DFT results

HSE06+D3(BJ) gives ZrPt2S5Se in P3m1, #156 (with the lattice vectors of TiPt2S5Se) a calculated Eg^dir of 1.445 eV.
DD-PBE0 predicts that NaLuPo2 in R-3m (+2.4% uniaxial strain along [11-20]) has a calculated Eg^dir of 1.895 eV.
PBEsol+D3 predicts that carbon diselenide in Cmce, #64 has a calculated Eg^dir of 2.620 eV.
DFT-HSE06 gives ordered In0.5Al0.5MoO4 in P-3m1, #164 (+1% (0001) biaxial strain) a calculated Eg^dir of 4.074 eV.